Simulation summary

r²SCAN+rVV10 predicts that Cs3Sb2Br9 in P-3m1 has a vibrational free energy (50 K) of 12 meV/atom, a vibrational free energy (100 K) of 0.0 meV/atom, a vibrational free energy (200 K) of -39 meV/atom, a vibrational free energy (298 K) of -89 meV/atom, a vibrational free energy (600 K) of -289 meV/atom and a vibrational free energy (1000 K) of -613 meV/atom.

r²SCAN gives HfZrO4 in P21/c a vibrational free energy (50 K) of 65 meV/atom, a vibrational free energy (100 K) of 63 meV/atom, a vibrational free energy (200 K) of 54 meV/atom, a vibrational free energy (298 K) of 38 meV/atom, a vibrational free energy (600 K) of -49 meV/atom and a vibrational free energy (1000 K) of -221 meV/atom.

r²SCAN predicts that La4N2S3 in C2/c has a vibrational free energy (50 K) of 38 meV/atom, a vibrational free energy (100 K) of 35 meV/atom, a vibrational free energy (200 K) of 18 meV/atom, a vibrational free energy (298 K) of -10 meV/atom, a vibrational free energy (600 K) of -135 meV/atom and a vibrational free energy (1000 K) of -359 meV/atom.

r²SCAN+rVV10 predicts that NH4(HF)4F in I41/a has a vibrational free energy (50 K) of 201 meV/atom, a vibrational free energy (100 K) of 199 meV/atom, a vibrational free energy (200 K) of 190 meV/atom, a vibrational free energy (298 K) of 176 meV/atom, a vibrational free energy (600 K) of 108 meV/atom and a vibrational free energy (1000 K) of -21 meV/atom.

r²SCAN predicts that barytocalcite BaCa(CO3)2 has a vibrational free energy (50 K) of 97 meV/atom, a vibrational free energy (100 K) of 95 meV/atom, a vibrational free energy (200 K) of 84 meV/atom, a vibrational free energy (298 K) of 67 meV/atom, a vibrational free energy (600 K) of -18 meV/atom and a vibrational free energy (1000 K) of -181 meV/atom.

r²SCAN predicts that SrCaZnAsP in Cmc21 has a vibrational free energy (50 K) of 30 meV/atom, a vibrational free energy (100 K) of 26 meV/atom, a vibrational free energy (200 K) of 6 meV/atom, a vibrational free energy (298 K) of -24 meV/atom, a vibrational free energy (600 K) of -161 meV/atom and a vibrational free energy (1000 K) of -401 meV/atom.

r²SCAN+rVV10 gives Ba3InS4Cl in I4/mcm a vibrational free energy (50 K) of 26 meV/atom, a vibrational free energy (100 K) of 21 meV/atom, a vibrational free energy (200 K) of -3 meV/atom, a vibrational free energy (298 K) of -39 meV/atom, a vibrational free energy (600 K) of -190 meV/atom and a vibrational free energy (1000 K) of -449 meV/atom.

r²SCAN gives CdZn4Se4S in Imm2 a vibrational free energy (50 K) of 29 meV/atom, a vibrational free energy (100 K) of 24 meV/atom, a vibrational free energy (200 K) of 2 meV/atom, a vibrational free energy (298 K) of -30 meV/atom, a vibrational free energy (600 K) of -172 meV/atom and a vibrational free energy (1000 K) of -420 meV/atom.

r²SCAN predicts that SrCuSi4O10 in P4/ncc has a vibrational free energy (50 K) of 91 meV/atom, a vibrational free energy (100 K) of 90 meV/atom, a vibrational free energy (200 K) of 81 meV/atom, a vibrational free energy (298 K) of 67 meV/atom, a vibrational free energy (600 K) of -9 meV/atom and a vibrational free energy (1000 K) of -160 meV/atom.

r²SCAN predicts that ScV3O9 in C2/c has a vibrational free energy (50 K) of 75 meV/atom, a vibrational free energy (100 K) of 73 meV/atom, a vibrational free energy (200 K) of 62 meV/atom, a vibrational free energy (298 K) of 44 meV/atom, a vibrational free energy (600 K) of -46 meV/atom and a vibrational free energy (1000 K) of -218 meV/atom.

r²SCAN predicts that NdSbO4 in P21/c has a vibrational free energy (50 K) of 66 meV/atom, a vibrational free energy (100 K) of 65 meV/atom, a vibrational free energy (200 K) of 55 meV/atom, a vibrational free energy (298 K) of 39 meV/atom, a vibrational free energy (600 K) of -48 meV/atom and a vibrational free energy (1000 K) of -219 meV/atom.

r²SCAN+rVV10 gives Cs6PbS4 in P63mc a vibrational free energy (50 K) of 14 meV/atom, a vibrational free energy (100 K) of 3 meV/atom, a vibrational free energy (200 K) of -33 meV/atom, a vibrational free energy (298 K) of -80 meV/atom, a vibrational free energy (600 K) of -271 meV/atom and a vibrational free energy (1000 K) of -584 meV/atom.

r²SCAN gives Ag3(SeO4)F in P-43m a vibrational free energy (50 K) of 47 meV/atom, a vibrational free energy (100 K) of 41 meV/atom, a vibrational free energy (200 K) of 19 meV/atom, a vibrational free energy (298 K) of -12 meV/atom, a vibrational free energy (600 K) of -145 meV/atom and a vibrational free energy (1000 K) of -380 meV/atom.

r²SCAN predicts that marcasite-type FeSe2 in Pnnm has a vibrational free energy (50 K) of 41 meV/atom, a vibrational free energy (100 K) of 39 meV/atom, a vibrational free energy (200 K) of 27 meV/atom, a vibrational free energy (298 K) of 5 meV/atom, a vibrational free energy (600 K) of -105 meV/atom and a vibrational free energy (1000 K) of -310 meV/atom.

r²SCAN+rVV10 predicts that SmOBr in P4/nmm has a vibrational free energy (50 K) of 42 meV/atom, a vibrational free energy (100 K) of 38 meV/atom, a vibrational free energy (200 K) of 20 meV/atom, a vibrational free energy (298 K) of -8 meV/atom, a vibrational free energy (600 K) of -133 meV/atom and a vibrational free energy (1000 K) of -357 meV/atom.

r²SCAN gives Rb2GeSi3O9 in P63/m a vibrational free energy (50 K) of 85 meV/atom, a vibrational free energy (100 K) of 84 meV/atom, a vibrational free energy (200 K) of 75 meV/atom, a vibrational free energy (298 K) of 59 meV/atom, a vibrational free energy (600 K) of -20 meV/atom and a vibrational free energy (1000 K) of -178 meV/atom.

r²SCAN+rVV10 gives PdAuF6 in P-1 a vibrational free energy (50 K) of 51 meV/atom, a vibrational free energy (100 K) of 48 meV/atom, a vibrational free energy (200 K) of 34 meV/atom, a vibrational free energy (298 K) of 11 meV/atom, a vibrational free energy (600 K) of -98 meV/atom and a vibrational free energy (1000 K) of -300 meV/atom.

r²SCAN gives olivine-type Mg2GeSe4 a vibrational free energy (50 K) of 31 meV/atom, a vibrational free energy (100 K) of 27 meV/atom, a vibrational free energy (200 K) of 7 meV/atom, a vibrational free energy (298 K) of -23 meV/atom, a vibrational free energy (600 K) of -159 meV/atom and a vibrational free energy (1000 K) of -399 meV/atom.

r²SCAN+rVV10 gives Ca5MgSe6 in C2/m a vibrational free energy (50 K) of 28 meV/atom, a vibrational free energy (100 K) of 25 meV/atom, a vibrational free energy (200 K) of 5 meV/atom, a vibrational free energy (298 K) of -25 meV/atom, a vibrational free energy (600 K) of -162 meV/atom and a vibrational free energy (1000 K) of -403 meV/atom.

r²SCAN gives HfCuSiAs in P4/nmm a vibrational free energy (50 K) of 35 meV/atom, a vibrational free energy (100 K) of 31 meV/atom, a vibrational free energy (200 K) of 15 meV/atom, a vibrational free energy (298 K) of -12 meV/atom, a vibrational free energy (600 K) of -138 meV/atom and a vibrational free energy (1000 K) of -364 meV/atom.

r²SCAN+rVV10 gives Na3Bi in Fm-3m a vibrational free energy (50 K) of 19 meV/atom, a vibrational free energy (100 K) of 12 meV/atom, a vibrational free energy (200 K) of -18 meV/atom, a vibrational free energy (298 K) of -58 meV/atom, a vibrational free energy (600 K) of -228 meV/atom and a vibrational free energy (1000 K) of -512 meV/atom.

r²SCAN predicts that CuGaSeS in Cc has a vibrational free energy (50 K) of 34 meV/atom, a vibrational free energy (100 K) of 30 meV/atom, a vibrational free energy (200 K) of 11 meV/atom, a vibrational free energy (298 K) of -17 meV/atom, a vibrational free energy (600 K) of -148 meV/atom and a vibrational free energy (1000 K) of -381 meV/atom.

r²SCAN gives alpha-NaCuPO4 a vibrational free energy (50 K) of 80 meV/atom, a vibrational free energy (100 K) of 78 meV/atom, a vibrational free energy (200 K) of 69 meV/atom, a vibrational free energy (298 K) of 53 meV/atom, a vibrational free energy (600 K) of -30 meV/atom and a vibrational free energy (1000 K) of -193 meV/atom.

r²SCAN+rVV10 predicts that rock-salt MgTe has a vibrational free energy (50 K) of 24 meV/atom, a vibrational free energy (100 K) of 18 meV/atom, a vibrational free energy (200 K) of -6 meV/atom, a vibrational free energy (298 K) of -41 meV/atom, a vibrational free energy (600 K) of -194 meV/atom and a vibrational free energy (1000 K) of -456 meV/atom.